Calculated properties

* Rb2Pb4O7 (P-1), (010) surface, ending in Rb2PbO2 over O: r2SCAN mean of the two principal surface stresses (tension positive) -0.1 N/m
* LaMgGa₃ (I-4m2, #119): r2SCAN C11 117 GPa, C12 40.8 GPa, C13 45.2 GPa, C33 103 GPa, C44 37.1 GPa, C66 49.8 GPa
* ditantalum silicide on top of silicon (111), with interfacial Zn: r2SCAN with HSE06 band edges (remark: this method failed its lab check) Schottky barrier height for electrons 0.54 eV, Schottky barrier height for holes 0.58 eV
* TiMo₃N₄ (Pm-3m, #221): r2SCAN volume scaling exponent of the magnetic moment 5.26, hydrostatic bulk modulus 286 GPa
* TeO₂ (Pmc2₁, #26), free holes: r2SCAN with spin–orbit coupling Seebeck coefficient at room temperature and a carrier concentration of 1e+18 cm⁻³ 600 μV K⁻¹, Seebeck coefficient at room temperature and a carrier concentration of 1e+19 cm⁻³ 402 μV K⁻¹, Seebeck coefficient at room temperature and a carrier concentration of 1e+20 cm⁻³ 211 μV K⁻¹, Seebeck coefficient at room temperature and a carrier concentration of 1e+21 cm⁻³ 68 μV K⁻¹
* BiCuOSe (P4/nmm, #129), O 1s core level: HSE06 E_B referred to the valence-band maximum (VBM) 528.74 eV
* Ag₂Cr₃NbS₈ (P222₁, #17): r2SCAN hole effective mass along [100] 0.30 mₑ, c-axis hole mass m_h,c 0.94 mₑ, hole effective mass along the b axis 2.3 mₑ
* Mg6Pt5Ga (Immm): r2SCAN calculated bandgap energy 0.00 eV
* Ti₅Mn₄Ru (P4/mmm, #123): r2SCAN R at λ = 450 nm 48 %, R at λ = 550 nm 48 %, R at λ = 633 nm 48 %, R at λ = 650 nm 48 %
* La2CuFeO6 (P21/c): r2SCAN+U Fe 3d orbital occupancy per atom 5.6, mean energy of the filled iron 3d states measured from the valence band edge -5.84 eV, O 2p orbital occupancy per atom 4.9, mean energy of the filled oxygen 2p states measured from the valence band edge -2.79 eV
* LiLuNiSn (F-43m, #216): MS0 cell volume per atom 16.2 Å^3/atom
* Ti₃Fe₂Ru (P4/mmm, #123): r2SCAN g(E_F) 0.37 per eV per atom